First-principles data

Within r2SCAN, In₃FeCaO₄ (space group Cm, no. 8) is found to have a unit cell volume (Z = 16) of 2052 Å³ and a volume per atom of 14.25 Å³.
Within LDA, Na₂AsH (space group I4mm, no. 107) is found to have a cell volume V of 162.0 Å³ and a number of formula units Z of 2.
Within SevenNet-0+D3(BJ) (machine-learned potential), Bi₄Sb₂Se₄Te₅ (space group Cm, no. 8) is found to have a cell volume (30 atoms) of 917.2 Å³.
Rh₃As₂ (space group P-3m1, no. 164) was studied in HSE06, where its conventional cell volume (Z = 1) equals 76.46 Å³.
Ge₂BiSbS₅ (space group Cm, no. 8) was studied in PET-OMat-S (machine-learned potential), where its conventional cell volume equals 452.9 Å³ and its number of formula units Z equals 2.
Within HSEsol, CuCa₂O₃ (space group Immm, no. 71) is found to have a cell volume of 145.2 Å³ and a number of atoms in the cell of 12.
Pd₆Si₂P (space group P-62m, no. 189) was studied in r2SCAN, where its unit cell volume (9 atoms) equals 127.1 Å³.
Within r²SCAN+SOC, SnTi₃N₂ (space group P6₃/mmc, no. 194) is found to have a volume of the unit cell (Z = 2) of 151.2 Å³.